crystal; symmetry; functional; remark; energy of mixing from Mg2SiO4 and Mg2SnO4 in the Fd-3m structure [meV/atom]
SnMg4SiO8; F-43m; hybrid DFT (HSE06); doubtful: it includes the strain energy of another functional's geometry; 31.13